Task: estimate the PBEsol+SOC result for rhombohedral holmium oxide fluoride.
Answer: net spin moment 1.29 Bohr magnetons per atom

Task: estimate the r2SCAN+U result for MgMoF5 in P21/c.
Answer: electron effective mass along [001] 0.73 m₀, b-axis electron effective mass 21 m₀ and effective electron mass along a* 24 m₀

Q: What does r2SCAN+rVV10 give for Nb2NiS6 in C2/m?
A: The Pugh's ductility index (B/G) is 1.75, the speed of longitudinal sound waves is 4.40 km/s, the speed of sound (transverse waves) is 2.51 km/s, the mean sound speed is 2.78 km/s, the TD is 311 K and the glass limit of κ_lat is 0.74 W/mK.

Q: What does r2SCAN give for Ca2TaIr3 in P63/mmc?
A: The bulk modulus is 162 GPa.

Task: estimate the r2SCAN+U result for RaV2(P2O7)2 in P-1.
Answer: Nv at 300 K 2.4e+20 cm⁻³, splitting between the top valence band and the next same-spin band 0.12 eV and depth of the opposite-spin valence-band top below the VBM 1.85 eV

Task: estimate the r2SCAN+U result for CaCmV2O6 in Pc.
Answer: net magnetic moment 4 μB per formula unit and volume magnetization μ0M 0.41 T

Task: estimate the MACE-MPA-0 (machine-learned potential) result for BaBi2O6 in P-31m.
Answer: elastic modulus C44 21.18 GPa, Poisson's ratio (Voigt–Reuss–Hill average) 0.323, polycrystalline longitudinal elastic wave velocity vl 3.818 km/s, isotropic aggregate VS 1.952 km/s and θD^el 245.9 K

Task: estimate the r2SCAN with HSE06 band edges result for Ta on Zr's site in SrZrF6 in Cmme.
Answer: E(+1/0) - E_VBM 6.69 eV, donor ionization energy (+1/0) 2.03 eV, acceptor ionization energy (0/-1) 8.04 eV and E_CBM - E(0/-1) 0.68 eV

Task: estimate the r2SCAN + SOC result for ZrS3 in Cmcm (remark: The undoped crystal's own electrons and holes change the coefficient by 10 μV/K or more up to 10¹⁸ per cm³ at 900 K, and the second set's often at heavier doping and lower temperature too. Those values hang on the gap, and on giving electrons and holes the same relaxation time. r2SCAN usually makes a gap too narrow. HSE06 gives these bands a gap of 1.82 eV).
Answer: intrinsic σ/τ along the a axis at 900 K 0.0022 ×10¹⁸ per Ω m s, ratio of b-axis electrical conductivity to relaxation time at 900 K without doping 0.00042 ×10¹⁸ per Ω m s and undoped electrical conductivity over relaxation time along the c axis at 900 K 0.0083 ×10¹⁸ per Ω m s

Task: estimate the r2SCAN result for Zr2N in R-3m.
Answer: atomic volume 16.4 Å3/atom

Task: estimate the r2SCAN result for CaPdAl4 in Cmcm.
Answer: real part ε1 of the complex permittivity for 633 nm light -6.7 and ε2 at 633 nm 25

Q: What does HSE06 give for C10H11ClCuN4O in P-1?
A: The calculated minimum vertical gap between the valence and conduction bands is 3.40 eV.

Task: estimate the r2SCAN result for Ca2Mn2P2N in C2/m.
Answer: elastic tensor component C11 139 GPa, elastic tensor component C12 31.6 GPa, elastic tensor component C13 31.7 GPa, elastic tensor component C22 142 GPa, elastic tensor component C23 52.1 GPa and elastic tensor component C33 123 GPa

Q: What does HSE06 + SOC give for free holes in hafnium trisulphide in P21/m?
A: The maximum PF/τ at 300 K is 16 ×10¹⁰ W/(m K² s), the maximum PF/τ at 600 K is 34 ×10¹⁰ W/(m K² s) and the maximum PF/τ at 900 K is 53 ×10¹⁰ W/(m K² s).

Q: What does r2SCAN+rVV10 give for Ag4Br2Cl2F in C2/m?
A: The ρλ along the worst axis is 88.3 ×10⁻¹⁶ Ω m² and the current spin polarization is -79 %.

Task: estimate the r2SCAN+rVV10 with HSE06 band edges result for the LiAlSi(110)/cuprous oxide (110) heterojunction.
Answer: valence band discontinuity ΔEv (positive if higher in the film) 0.750 eV and conduction band discontinuity ΔEc (positive if higher in the film) -0.739 eV

Task: estimate the r2SCAN result for SrCu2SiS4 in I-42m.
Answer: peak center of the strongest Raman line 406 cm-1, Raman peak area percent (strongest line) 37, differential Raman cross section per unit volume of the strongest line 1300 ×10⁻⁹ per cm per sr, total Raman scattering efficiency 3400 ×10⁻⁹ per cm per sr and directionally averaged high-frequency permittivity 6.30

Q: What does r2SCAN give for MnAu2Zn6 in C2/m?
A: The mean atoms-in-molecules (AIM) charge on Mn is 0.77 e, the mean atoms-in-molecules (AIM) charge on Au is -0.93 e and the mean atoms-in-molecules (AIM) charge on Zn is 0.18 e.

Q: What does HSE06 give for the (1 0 1) BaAlSiF surface in P4/nmm (d_slab = 11.5 Å) (remark: doubtful: it includes the strain energy of another functional's geometry)?
A: The surface formation energy is 0.61 J m⁻².

Task: estimate the r2SCAN result for BaPtZn2 in Cmcm.
Answer: number of 5p electrons per barium atom in filled states 6.0, barycentre of the filled part of the Ba 5p band referenced to the Fermi energy -13.93 eV, number of 5d electrons per platinum atom in filled states 9.5, barycentre of the filled part of the Pt 5d band referenced to the Fermi energy -3.26 eV, number of 3d electrons per zinc atom in filled states 10 and barycentre of the filled part of the Zn 3d band referenced to the Fermi energy -7.33 eV

Task: estimate the r2SCAN+rVV10 result for Ba3Bi2O6 in I4/mmm.
Answer: bulk modulus 82 GPa

Task: estimate the PBEsol result for AgAu4Sn in F-43m.
Answer: bulk modulus 123 GPa

Task: estimate the TPSS result for the (1 0 0) Pb4CdS3Se2 surface in I4mm (d_slab = 8.4 Å).
Answer: conduction band minimum below the vacuum level 3.32 eV

Task: estimate the r2SCAN result for the (1 0 1) MnFe4SiB2 surface in I4/mcm (outermost layer B, subsurface Fe).
Answer: E_vac − EF 4.65 eV

Task: estimate the r2SCAN result for CoPt4 in I4/mmm.
Answer: mean atoms-in-molecules (AIM) charge on Co 0.64 e and mean atoms-in-molecules (AIM) charge on Pt -0.16 e

Task: estimate the r2SCAN+rVV10 result for the (0 1 1) Rh2Si3Te3 surface in Pc (remark: may be polar).
Answer: surface formation energy 0.93 J m⁻²

Task: estimate the r2SCAN+rVV10 shifted to the HSE06 gap result for C2H8NO2P in P21/c.
Answer: photon energy hν at the 1 per micron onset of direct absorption 7.17 eV, calculated absorption onset energy minus bandgap 0.43 eV, photon energy hν at the 10 per micron onset of direct absorption 8.26 eV, direct contribution to the absorption coefficient at 589 nm 0.00 per μm and ideal PCE at 0.5 μm absorber thickness (direct transitions only) 0.0 %

Q: What does r2SCAN+rVV10 give for CaH2Te2 in P-3m1?
A: The D_calc is 3.644 g/cm³, the mean NN distance is 1.963 Å, the cell parameter a is 4.889 Å, the cell length c is 6.544 Å and the mean first-shell distance at the Te site is 1.657 Å.

Task: estimate the r2SCAN result for YRhPdZn in F-43m.
Answer: density of states at the Fermi energy 0.54 per eV per atom

Task: estimate the r2SCAN result for La5AuAl19 in I4mm.
Answer: La 5d partial density of states at the Fermi level per eV per La atom 0.88, La 4f partial density of states at the Fermi level per eV per La atom 0.18, Au 5d partial density of states at the Fermi level per eV per Au atom 0.052 and Al 3p partial density of states at the Fermi level per eV per Al atom 0.23

Q: What does r2SCAN give for ScTi2Ni2 in P4/mbm?
A: The bare Drude plasma energy is 2.44 eV, the lowest plasmon frequency is 14.69 eV, the LSPR quality factor −ε′/ε″ (λ = 633 nm) is 0.02, the solar energy absorption of an opaque layer is 41 %, the T_vis of a 10 nm film is 25 % and the hyperbolic bandwidth is 0.00 eV.

Q: What does r2SCAN + SOC give for Ni2IrGa in P4/mmm?
A: The Ir orbital magnetic moment (spin quantization axis along c) is 0.050 μB.